Within PBEsol, tetragonal Ba3SrCu2O4Se2 (space group I4mm) is found to have a unit cell volume of 454.8 Å³, a number of atoms in the cell of 24 and a volume per atom of 18.95 Å³.

Within r2SCAN, orthorhombic ZrMoGe (space group Pnma) is found to have a unit cell volume of 209.6 Å³, a number of formula units Z of 4 and a volume per atom of 17.46 Å³.

Within PBE+U, BaVI6O18 (space group P1) is found to have a unit cell volume of 431.9 Å³, a number of atoms in the cell of 26 and a volume per atom of 16.61 Å³.

Within PBE, cubic Li2ErIn (space group Fm-3m) is found to have a unit cell volume (16 atoms) of 338.4 Å³.

TiRu2Ge (space group P4/mmm) was studied in LDA, where its unit cell volume (Z = 1) equals 53.32 Å³ and its volume per atom equals 13.33 Å³.

monoclinic CsLuC2O6 (space group C2/c) was studied in PET-OMat-S (machine-learned potential), where its unit cell volume equals 632.3 Å³ and its number of formula units Z equals 4.

trigonal NiRhAl4 (space group P3m1) was studied in r2SCAN, where its unit cell volume equals 84.37 Å³ and its number of atoms in the cell equals 6.

orthorhombic SnSi3O8 (space group Pmmm) was studied in PBEsol, where its unit cell volume equals 107.8 Å³ and its number of formula units Z equals 1.

Within MACE-MPA-0 (machine-learned potential), tetragonal BaSrHfSnO6 (space group P4/nmm) is found to have a unit cell volume of 287.6 Å³ and a number of atoms in the cell of 20.

Within PBEsol, rock-salt NbC is found to have a unit cell volume of 88.01 Å³, a number of atoms in the cell of 8 and a volume per atom of 11.00 Å³.

Within r2SCAN, orthorhombic I is found to have a unit cell volume of 353.8 Å³ and a number of atoms in the cell of 8.

fluorite-type Al2Cu (space group Fm-3m) was studied in PBE, where its unit cell volume equals 192.8 Å³ and its number of atoms in the cell equals 12.